* AlPSb (Sb content 31.25%)/AlGaAs (Al content 50%), strained to Al$_{0.5}$Ga$_{0.5}$As (001): HSE06+SOC conduction band offset of Al$_{0.5}$Ga$_{0.5}$As with respect to AlP$_{0.6875}$Sb$_{0.3125}$ 0.399 eV, valence band offset of AlP$_{0.6875}$Sb$_{0.3125}$ with respect to Al$_{0.5}$Ga$_{0.5}$As 0.116 eV, theoretical band gap of AlP$_{0.6875}$Sb$_{0.3125}$ 1.440 eV, theoretical band gap of Al$_{0.5}$Ga$_{0.5}$As 1.955 eV
* Al0.3125Ga0.6875As0.5Sb0.5/Al0.1875Ga0.8125Sb on InP0.6875Sb0.3125(001): HSE06+SOC conduction band offset of Al$_{0.1875}$Ga$_{0.8125}$Sb with respect to Al$_{0.3125}$Ga$_{0.6875}$As$_{0.5}$Sb$_{0.5}$ 0.270 eV, valence band offset of Al$_{0.3125}$Ga$_{0.6875}$As$_{0.5}$Sb$_{0.5}$ with respect to Al$_{0.1875}$Ga$_{0.8125}$Sb -0.208 eV, theoretical band gap of Al$_{0.3125}$Ga$_{0.6875}$As$_{0.5}$Sb$_{0.5}$ 0.749 eV, theoretical band gap of Al$_{0.1875}$Ga$_{0.8125}$Sb 0.810 eV
* GaAs/In$_{0.5625}$Al$_{0.4375}$As$_{0.25}$P$_{0.75}$, strained to GaAs (001): HSE06+SOC conduction band offset of In$_{0.5625}$Al$_{0.4375}$As$_{0.25}$P$_{0.75}$ with respect to GaAs 0.240 eV, valence band offset of GaAs with respect to In$_{0.5625}$Al$_{0.4375}$As$_{0.25}$P$_{0.75}$ 0.505 eV, theoretical band gap of GaAs 1.304 eV, theoretical band gap of In$_{0.5625}$Al$_{0.4375}$As$_{0.25}$P$_{0.75}$ 2.049 eV
* In0.5625Ga0.4375P/In0.25Ga0.75P on GaAs(001): HSE06+SOC conduction band offset of In$_{0.25}$Ga$_{0.75}$P with respect to In$_{0.5625}$Ga$_{0.4375}$P 0.140 eV, valence band offset of In$_{0.5625}$Ga$_{0.4375}$P with respect to In$_{0.25}$Ga$_{0.75}$P -0.056 eV, theoretical band gap of In$_{0.5625}$Ga$_{0.4375}$P 1.835 eV, theoretical band gap of In$_{0.25}$Ga$_{0.75}$P 1.919 eV
* In0.8125Ga0.1875P/In0.3125Al0.6875As on In0.8125Ga0.1875P(001): HSE06+SOC conduction band offset of In$_{0.3125}$Al$_{0.6875}$As with respect to In$_{0.8125}$Ga$_{0.1875}$P 0.457 eV, valence band offset of In$_{0.8125}$Ga$_{0.1875}$P with respect to In$_{0.3125}$Al$_{0.6875}$As -0.109 eV, theoretical band gap of In$_{0.8125}$Ga$_{0.1875}$P 1.527 eV, theoretical band gap of In$_{0.3125}$Al$_{0.6875}$As 1.875 eV
* InGaAs (In content 43.75%)/InP, strained to AlP$_{0.1875}$Sb$_{0.8125}$ (001): HSE06+SOC conduction band offset of InP with respect to In$_{0.4375}$Ga$_{0.5625}$As 0.378 eV, valence band offset of In$_{0.4375}$Ga$_{0.5625}$As with respect to InP 0.424 eV, theoretical band gap of In$_{0.4375}$Ga$_{0.5625}$As 0.306 eV, theoretical band gap of InP 1.11 eV
* InP/InPSb (Sb content 12.5%), strained to InP (001): HSE06+SOC conduction band offset of InP$_{0.875}$Sb$_{0.125}$ with respect to InP -0.094 eV, valence band offset of InP with respect to InP$_{0.875}$Sb$_{0.125}$ -0.365 eV, theoretical band gap of InP 1.384 eV, theoretical band gap of InP$_{0.875}$Sb$_{0.125}$ 0.925 eV
* GaAs/Al$_{0.9375}$Ga$_{0.0625}$As$_{0.5625}$P$_{0.4375}$, strained to GaAs (001): HSE06+SOC conduction band offset of Al$_{0.9375}$Ga$_{0.0625}$As$_{0.5625}$P$_{0.4375}$ with respect to GaAs -0.086 eV, valence band offset of GaAs with respect to Al$_{0.9375}$Ga$_{0.0625}$As$_{0.5625}$P$_{0.4375}$ 0.696 eV, theoretical band gap of GaAs 1.304 eV, theoretical band gap of Al$_{0.9375}$Ga$_{0.0625}$As$_{0.5625}$P$_{0.4375}$ 1.914 eV
* AlSb/GaAsSb (Sb content 93.75%), strained to GaSb (001): HSE06+SOC conduction band offset of GaAs$_{0.0625}$Sb$_{0.9375}$ with respect to AlSb -0.522 eV, valence band offset of AlSb with respect to GaAs$_{0.0625}$Sb$_{0.9375}$ -0.434 eV, theoretical band gap of AlSb 1.456 eV, theoretical band gap of GaAs$_{0.0625}$Sb$_{0.9375}$ 0.500 eV
* GaAs/InGaAs (In content 37.5%), strained to In$_{0.125}$Al$_{0.875}$As (001): HSE06+SOC conduction band offset of In$_{0.375}$Ga$_{0.625}$As with respect to GaAs -0.294 eV, valence band offset of GaAs with respect to In$_{0.375}$Ga$_{0.625}$As -0.0560 eV, theoretical band gap of GaAs 1.14 eV, theoretical band gap of In$_{0.375}$Ga$_{0.625}$As 0.788 eV
* La$_{0.5}$Bi$_{0.5}$Ga$_{0.5}$Y$_{0.5}$O$_{3}$/SrHfO$_{3}$, strained to KTaO$_{3}$ (001): a dielectric-dependent hybrid+SOC (remark: this method failed a lab check: barrier for electrons) conduction band offset of SrHfO$_{3}$ with respect to La$_{0.5}$Bi$_{0.5}$Ga$_{0.5}$Y$_{0.5}$O$_{3}$ 1.10 eV
* In$_{0.1875}$Al$_{0.125}$Ga$_{0.6875}$As$_{0.375}$P$_{0.625}$/In$_{0.0625}$Al$_{0.0625}$Ga$_{0.875}$As$_{0.8125}$P$_{0.1875}$, strained to GaAs (001): HSE06+SOC conduction band offset of In$_{0.0625}$Al$_{0.0625}$Ga$_{0.875}$As$_{0.8125}$P$_{0.1875}$ with respect to In$_{0.1875}$Al$_{0.125}$Ga$_{0.6875}$As$_{0.375}$P$_{0.625}$ -0.178 eV, valence band offset of In$_{0.1875}$Al$_{0.125}$Ga$_{0.6875}$As$_{0.375}$P$_{0.625}$ with respect to In$_{0.0625}$Al$_{0.0625}$Ga$_{0.875}$As$_{0.8125}$P$_{0.1875}$ -0.181 eV, theoretical band gap of In$_{0.1875}$Al$_{0.125}$Ga$_{0.6875}$As$_{0.375}$P$_{0.625}$ 1.82 eV, theoretical band gap of In$_{0.0625}$Al$_{0.0625}$Ga$_{0.875}$As$_{0.8125}$P$_{0.1875}$ 1.46 eV
* AlSb/In$_{0.125}$Al$_{0.6875}$Ga$_{0.1875}$Sb, strained to GaSb (001): HSE06+SOC conduction band offset of In$_{0.125}$Al$_{0.6875}$Ga$_{0.1875}$Sb with respect to AlSb -0.005 eV, valence band offset of AlSb with respect to In$_{0.125}$Al$_{0.6875}$Ga$_{0.1875}$Sb -0.186 eV, theoretical band gap of AlSb 1.456 eV, theoretical band gap of In$_{0.125}$Al$_{0.6875}$Ga$_{0.1875}$Sb 1.266 eV
* In$_{0.625}$Al$_{0.0625}$Ga$_{0.3125}$As$_{0.625}$P$_{0.375}$/InP, strained to InP (001): HSE06+SOC conduction band offset of InP with respect to In$_{0.625}$Al$_{0.0625}$Ga$_{0.3125}$As$_{0.625}$P$_{0.375}$ 0.147 eV, valence band offset of In$_{0.625}$Al$_{0.0625}$Ga$_{0.3125}$As$_{0.625}$P$_{0.375}$ with respect to InP 0.284 eV, theoretical band gap of In$_{0.625}$Al$_{0.0625}$Ga$_{0.3125}$As$_{0.625}$P$_{0.375}$ 0.953 eV, theoretical band gap of InP 1.384 eV
* In0.8125Ga0.1875P/In0.625Al0.375As on InP(001): HSE06+SOC conduction band offset of In$_{0.625}$Al$_{0.375}$As with respect to In$_{0.8125}$Ga$_{0.1875}$P -0.009 eV, valence band offset of In$_{0.8125}$Ga$_{0.1875}$P with respect to In$_{0.625}$Al$_{0.375}$As -0.210 eV, theoretical band gap of In$_{0.8125}$Ga$_{0.1875}$P 1.368 eV, theoretical band gap of In$_{0.625}$Al$_{0.375}$As 1.149 eV
* InP/InGaAs (In content 93.75%), strained to InP (001): HSE06+SOC conduction band offset of In$_{0.9375}$Ga$_{0.0625}$As with respect to InP -0.468 eV, valence band offset of InP with respect to In$_{0.9375}$Ga$_{0.0625}$As -0.570 eV, theoretical band gap of InP 1.384 eV, theoretical band gap of In$_{0.9375}$Ga$_{0.0625}$As 0.346 eV